DFT results

## alpha-quartz O2Si, P–vacancy complex (P_Si–V_O)
DFT-HSE06 results
remark: P_Si–v_O(+3) may not be converged
association energy (positive means attraction) for p-type limit, EF = Ev: -2.20 eV

## CeIO2Sr (Cmcm, orthorhombic)
r2SCAN+U results
zz component of the Sr electric-field-gradient tensor in its principal axis system: 8.75 ×10²¹ V/m²
Sr quadrupolar asymmetry parameter ηQ: 0.15
absolute value of eQV_zz/h at the strontium nucleus: 64.5 MHz
highest ν_NQR(Sr): 10.7 MHz
zz component of the O electric-field-gradient tensor in its principal axis system: 0.99 ×10²¹ V/m²
O quadrupolar asymmetry parameter ηQ: 0.19

## orthorhombic Gd2O5Ti
DFT-r2SCAN results
pressure coefficient of the highest-frequency mode: 4.1 cm-1/GPa
Grüneisen constant of the highest-frequency vibration: 0.67
min. Grüneisen γ (modes ≥ 50 cm-1): -1.3
modulus of volume elasticity: 141 GPa

## Ti2VO3(PO4) (P1)
r2SCAN+U results
magnetization M: 0.00 μB/atom

## BrSV (Pmmn, orthorhombic)
r2SCAN+rVV10 results
volume per atom: 22.3 Å³/atom

## ScHgGaAl (Pmmm)
DFT-r2SCAN results
DOS within ~0.2 eV of EF: 0.314 states/eV per atom
⟨vF⟩: 8.143 10⁵ m/s

## As3La2Rh4Zr (P-4m2, tetragonal)
DFT-r2SCAN results
average Bader volume per La atom: 20.9 Å^3
average Bader volume per Zr atom: 14.7 Å^3
average Bader volume per Rh atom: 19.5 Å^3
average Bader volume per As atom: 19.0 Å^3

## PdIn11W12O48 (Cm)
r2SCAN+U results
modulus of elasticity in shear: 83 GPa
tensile modulus: 219 GPa

## C2H18MgN2O12S2 (P-1, triclinic)
r2SCAN+rVV10 results
absolute value of eQV_zz/h at the magnesium nucleus: 1.89 MHz
highest ν_NQR(Mg): 0.501 MHz
zz component of the C electric-field-gradient tensor in its principal axis system: 3.49 ×10²¹ V/m²
C quadrupolar asymmetry parameter ηQ: 0.37
zz component of the S electric-field-gradient tensor in its principal axis system: 1.10 ×10²¹ V/m²
S quadrupolar asymmetry parameter ηQ: 0.49

## As2BaMn2 (I4/mmm, tetragonal), +2% biaxial strain in the (100) plane, other dimensions held
MACE-MPA-0 (machine-learned potential) results
strain-induced change in total energy: 6.796 meV/atom
average of the two in-plane principal stresses (tension taken as positive): 2.429 GPa

## Sr3Ir (Cmcm)
r2SCAN+rVV10 results
ΔEf: -0.14 eV atom⁻¹

## SrLaAg2Si2 (P-3m1)
DFT-HSE06 results
volume per atom: 24.5 Å³/atom

## Cd3STe3Zn (Amm2, orthorhombic), neutral Zn vacancy (V_Zn), 32-atom cell, from the pure elements
DFT-r2SCAN results
defect formation enthalpy ΔHf: 2.02 eV

## AlPt4Si3Zr2 (P-4m2, tetragonal)
DFT-r2SCAN results
average Bader charge of Zr: 1.76 e
average Bader charge of Pt: -1.96 e
average Bader charge of Al: 2.17 e
average Bader charge of Si: 0.72 e

## Y2CoRuGa (Imm2)
DFT-r2SCAN results
average Bader charge of Y: 1.55 e
average Bader charge of Co: -0.92 e
average Bader charge of Ru: -1.62 e
average Bader charge of Ga: -0.57 e

## Sc2Au2CdCu (I4/mmm)
DFT-PBEsol results
calculated band gap: 0.00 eV

## InS2Ti (C2/m, monoclinic)
DFT-r2SCAN results
zz component of the In electric-field-gradient tensor in its principal axis system: 12.4 ×10²¹ V/m²
In quadrupolar asymmetry parameter ηQ: 0.72
absolute value of eQV_zz/h at the indium nucleus: 232 MHz
highest ν_NQR(In): 36.9 MHz
zz component of the Ti electric-field-gradient tensor in its principal axis system: -2.01 ×10²¹ V/m²
Ti quadrupolar asymmetry parameter ηQ: 0.24

## Pd3Zn (Fm-3m)
DFT-PBEsol results
ΔEf: -0.29 eV atom⁻¹

## AlO3Sc (Pm-3m, cubic)
SevenNet-l3i5 (machine-learned potential) results
arithmetic mean of the Voigt and Reuss shear moduli: 111.6 GPa
Young's modulus (Voigt–Reuss–Hill average): 286.2 GPa
elastic stiffness constant C11: 353.2 GPa
elastic stiffness constant C12: 151.3 GPa
elastic stiffness constant C44: 119.4 GPa
Poisson's ratio from the Hill-averaged bulk and shear moduli: 0.282
expt.: AlO3Sc (perovskite, Pnma): shear modulus = 140 GPa (isotropic aggregate)

## H6K2O6Ru (P-1, triclinic)
r2SCAN shifted to the HSE06 gap results
zero-frequency electronic refractive index: 1.77
high-frequency dielectric constant ε∞: 3.15
n at 589 nm: 1.84
Δn (long-wavelength limit): 0.058
double refraction for 589 nm light: 0.104
E_onset (direct absorption, α = 1/μm): 2.50 eV

## P-3m1 Ta2C(0001) on Im-3m W(100), fit 3
r2SCAN+rVV10 results
work of interfacial separation: 5.75 J m⁻²
minimum interfacial distance: 2.61 Å
work function of Ta2C minus that of W: 0.828 eV

## MgNb4O10 (P1), electrons
HSE06 with spin–orbit coupling results
Seebeck coefficient at 300 K and a carrier concentration of 1e+18 cm⁻³: -604 uV/K
Seebeck coefficient at 300 K and a carrier concentration of 1e+19 cm⁻³: -406 uV/K
Seebeck coefficient at 300 K and a carrier concentration of 1e+20 cm⁻³: -214 uV/K
Seebeck coefficient at 300 K and a carrier concentration of 1e+21 cm⁻³: -57 uV/K

## Ca4AuInN2 (Amm2)
DFT-r2SCAN results
calculated energy gap including spin-orbit interaction: 0.00 eV

## CuSbSe3Sn (P2_1/m, monoclinic), (110) facet, 10.7 Å film
DFT-r2SCAN results
E_vac − E_VBM: 4.83 eV

## Al3La2Mg (P6_3/mmc, hexagonal)
DFT-r2SCAN results
modulus of elasticity in shear: 47.3 GPa
tensile modulus: 113 GPa
Poisson's ratio ν: 0.20
density: 4.49 g/cm^3
bulk modulus −V(∂P/∂V): 62.3 GPa
universal anisotropy index A^U: 0.01

## AgCuIn2Te2Se2 (C2)
r2SCAN+rVV10 results
remark: may be too low, without LO-TO splitting
phonon cutoff frequency: 206 1/cm

## Ce2LiNa3O6 (C2/m, monoclinic)
DFT-r2SCAN results
dNN(Ce–O): 2.25 Å
dNN(Li–O): 2.39 Å
dNN(Na–O): 2.41 Å

## GaMoO4 (I4_1md, tetragonal)
r2SCAN+U shifted to the HSE06 gap results
calculated absorption onset energy minus bandgap: 0.15 eV
E_onset (direct absorption, α = 10/μm): 3.50 eV
direct contribution to the absorption coefficient at 589 nm: 0.00 per μm
ideal solar cell efficiency η (thickness L = 0.5 μm, direct absorption): 11.8 %

## SrH2 (100)/SrBr2 (100) interface
r2SCAN+rVV10 with HSE06 band edges results
valence band offset ΔEv (positive if lower in SrBr2): 1.99 eV
conduction band offset ΔEc (positive if lower in SrBr2): 0.69 eV

## Ba4OP2 (Cmce, orthorhombic), +1% biaxial strain in the (001) plane, other dimensions held
DFT-PBEsol results
strain-induced change in total energy: 1.731 meV/atom
average of the two in-plane principal stresses (tension taken as positive): 0.890 GPa

## cubic Hf3N4 (I-43d, cubic), Ce replacing Hf (Ce_Hf)
DFT-HSE06 results
(-1/0) thermodynamic transition level above the valence band edge: 1.90 eV
(-1/0) thermodynamic transition level below the conduction band edge: 0.05 eV

## Bi2InSb3Te9 (P3m1, trigonal), Sn replacing Bi (Sn_Bi) (site 1 of 2), 1 in 6
optB88-vdW results
remark: doubtful: it includes the strain energy of another functional's geometry
substitution energy E_sub: 0.19 eV